Compound & Symmetry & Method & Unit-cell volume (Z = 1) [Å³] \\
\hline
Ni3GaC & Pm-3m & DFT (PBEsol) & 52.12 \\